First-principles data

Calculations on SiO2 (silica) (P3121, #152) with derived from diffusion Monte Carlo on cohesion (with LDA's fixed nodes) and from the RPA on formation and cohesion (on r2SCAN's orbitals) yield an amount by which the random phase approximation underestimates the cohesive energy of 0.31 eV per atom.